crystal & symmetry & theory & conventional cell volume [Å³] & number of atoms in the cell \\
\hline
Cr$_2$Ti$_2$CN$_3$ & Imm2 & r²SCAN & 149.3 & 16 \\